First-principles data

barium gallium hafnium oxide (Ba3Ga2HfO8) [P-3m1, no. 164] by r²SCAN -> elastic constant C11 196 GPa, elastic constant C12 62.4 GPa, elastic constant C13 52.5 GPa, elastic constant C33 238 GPa, elastic constant C44 38.5 GPa, elastic constant C14 -7.5 GPa
calcium gallium silicide (Ca2GaSi2) [C2/m, no. 12] by r²SCAN -> Si–Si nearest-neighbor distance 2.30 Å, first-neighbor distance r(Ga–Si) 2.45 Å, first-neighbor distance r(Ca–Si) 2.98 Å
strontium zinc niobate [P-3m1, no. 164], (01-11)-oriented surface, terminated by Sr2O2 (out of Sr3O3), with ZnNb2O6 beneath, from the bulk band edges by r²SCAN -> valence band maximum below the vacuum level 4.2 eV
La4MnSi3O13 [P63], at 300 K by r2SCAN+U -> cubic force at classical thermal amplitudes (% of harmonic) 14, four-phonon percentage of the total scattering rate of heat-carrying phonons 7, Wigner coherence term as a percentage of total κL 28
calcium cobalt arsenide (CaCo2As2) [P4/nmm, no. 129] by r²SCAN -> n(Co 3d) per atom summed over filled states 8.0, mean energy of the filled cobalt 3d states measured from the Fermi level -2.03 eV, n(As 4s) per atom summed over filled states 1.7, mean energy of the filled arsenic 4s states measured from the Fermi level -11.84 eV, n(As 4p) per atom summed over filled states 4.0, mean energy of the filled arsenic 4p states measured from the Fermi level -4.12 eV
HfAuCuIn [F-43m] by r²SCAN -> bulk modulus K 142 GPa
nickel platinum silicide (Ni8Pt2Si) [C2/m, no. 12] by r²SCAN -> net spin moment 0.4 μB per atom
HgZnSe2 [Pmn21] by GGA-PBEsol -> lowest zone-center optical phonon frequency (negative if imaginary) 22.16 cm-1, directionally averaged lattice thermal conductivity κL at 300 K 1.664 W/(m·K), κl,avg (300 K, no isotope scattering) 1.676 W/(m·K)